Simulation summary

G0W0 with the Wannier-Mott model (from r2SCAN) predicts that wurtzite-derived orthorhombic zinc tin nitride (Pna21) (remark: with the binding by the Wannier-Mott model) has a theoretical E_g^opt (G0W0+BSE) of 1.25 eV and a lowest direct excitonic transition energy from G₀W₀ and the Bethe–Salpeter equation of 1.25 eV.
r2SCAN with hybrid band edges predicts that a-Nb0.6Hf0.4O2.3/Si (remark: a learned potential made the glass; this method failed its lab check) has a CBO (Nb0.6Hf0.4O2.3 relative to Si) of 0.234 eV and a VBO (hole barrier) of 3.859 eV.
DFT-r2SCAN gives post-perovskite sodium zinc fluoride (Cmcm) a √⟨u²⟩ per Cartesian component for Na at 298 K of 0.125 Å, a √⟨u²⟩ per Cartesian component for Zn at 298 K of 0.089 Å and a √⟨u²⟩ per Cartesian component for F at 298 K of 0.104 Å.
DFT-r2SCAN predicts that Zn2SnGeAs4 (I-4) (at 300 K) has a percentage ratio of third-order to harmonic forces under classical thermal sampling of 17, a percentage contribution of four-phonon processes to the scattering of heat-carrying phonons of 8 and a percent of lattice heat conduction due to interband phonon tunneling of 1.
HSE06 + spin-orbit coupling predicts that electrons in Ca2(CN2)F2 (P-3m1) has a largest ratio of power factor to scattering time at room temperature of 3.8 ×10¹⁰ W/(m K² s), a largest ratio of power factor to scattering time at 600 K of 11 ×10¹⁰ W/(m K² s) and a largest ratio of power factor to scattering time at 900 K of 18 ×10¹⁰ W/(m K² s).
DFT-r2SCAN predicts that Hf5Ga2Bi (I4/mcm) has an unscreened Drude plasma energy of 2.85 eV, a lowest unscreened intraband plasma energy over electric-field directions of 2.38 eV, a lowest-energy plasmon of 17.18 eV, an absorptance averaged over the solar spectrum in the opaque limit of 48 %, a luminous transmittance of a 10 nm thick film of 30 % and an energy width ΔE of the hyperbolic window of 0.00 eV.
rMS-RPBEl predicts that YFeGa (P4/nmm) (+2% biaxial strain in the (110) plane, other dimensions held) has a DOS within ~0.2 eV of E_F of 0.599 states/eV per atom, a strain energy E_s of 9.077 meV per atom and an average in-plane stress (tensile positive) of 3.874 GPa.
DFT-r2SCAN predicts that Ag2PbZrS2Se2 (C2) has a bulk modulus of 24 GPa.
DFT-r2SCAN gives Pt7ZnGe2 (I4/mmm) a rigidity modulus of 57.8 GPa, a Young modulus of 159 GPa, a Poisson ratio of 0.37, a theoretical density of 16.5 g/cm3, a K of 209 GPa and a universal anisotropy index A^U of 0.62.
DFT-r2SCAN predicts that the (100) surface of CaHfGeO5 (C2/c) has an E_surf of 0.92 J m-2.
r2SCAN+rVV10 gives RhS2O6F2 (P-1) an elastic constant C11 of 79.4 GPa, an elastic constant C12 of 9.5 GPa, an elastic constant C13 of 15.6 GPa, an elastic constant C22 of 44.2 GPa, an elastic constant C23 of 14.2 GPa and an elastic constant C33 of 31.5 GPa.
DFT-PBEsol gives In4PAs3 (Pmn21) an elastic-constant Debye temperature T_D of 247.8 K.
DFT-HSE06 gives Zr2TiGaC (Cmcm) a cell volume per atom of 16.6 A^3/atom.
r2SCAN+rVV10 predicts that CsYSiS4 (P21) has an energy above the hull (EAH) of 0.0 meV per atom, a cohesion energy of 4.87 eV/atom and a theoretical density of 3.39 g/cm3. Experimentally, CsYSiS4 (orthorhombic) has a density of 3.389 g/cm³ (calculated from X-ray cell).
an estimate of Ce³⁺'s light (r2SCAN+U ΔSCF and a learned potential's force constants) predicts that Li2GdSiO3N (Cm) has an estimated ΔE_Stokes(Ce³⁺) of 0.21 eV and an estimated FWHM of each of the two Ce³⁺ emission bands at room temperature of 193 meV.
DFT-r2SCAN gives CaZn2PI3 (Pm) a theoretical density of 4.072 g/cm3, an average nearest-neighbor distance of 2.575 Å, a unit-cell parameter a of 7.539 Å, a cell length b of 4.189 Å, a length of lattice vector c of 7.542 Å and a conventional-cell β of 94.11 deg.
DFT-r2SCAN predicts that VWNiIr (Pmmm) has an ε_1 at 633 nm of 0.94 and an imaginary part of the dielectric function at 633 nm of 39.
r2SCAN+rVV10 predicts that C5H2N2O6U (C2/c) has a number of 2p electrons per oxygen atom in filled states of 4.5, a DOS-weighted average of E − E_VBM over occupied O 2p states of -2.86 eV, a number of 2p electrons per nitrogen atom in filled states of 3.6, a DOS-weighted average of E − E_VBM over occupied N 2p states of -4.71 eV, a number of 1s electrons per hydrogen atom in filled states of 0.6 and a DOS-weighted average of E − E_VBM over occupied H 1s states of -7.05 eV.
r2SCAN with HSE06 band edges gives the N_O defect in Nd(IO3)3 (neodymium iodate) (P21/c) (site 4e at 0.36 0.09 0.95) (remark: further charges may be stable; 4f levels left out) a (3+/+) defect level above the top of the valence band of 1.82 eV, a (3+/+) defect level below the bottom of the conduction band of 3.09 eV, a (0/-) defect level above the top of the valence band of 2.04 eV and a (0/-) defect level below the bottom of the conduction band of 2.87 eV.
r2SCAN+rVV10 with HSE06 band edges predicts that the Se_i defect in SiSe2 (silicon diselenide) (P21/c) (in the growth that favours it most) has a formation energy for E_F in the middle of the band gap of 0.79 eV.
DFT-r2SCAN gives LuBi2O4Br (P4/mmm) a rigidity modulus of 43 GPa and a Young modulus of 110 GPa.
r2SCAN+rVV10 gives Ba2HCl3 (Ibam) a Ba–H nearest-neighbor distance of 2.76 Å and a Ba–Cl nearest-neighbor distance of 3.01 Å.
DFT-r2SCAN gives Ca3TeO6 (calcium orthotellurate) (Ia-3) a rigidity modulus of 59 GPa and a Young modulus of 151 GPa.
DFT-HSE06 predicts that C18H15NO3 (P-1) has a theoretical E_g of 3.36 eV.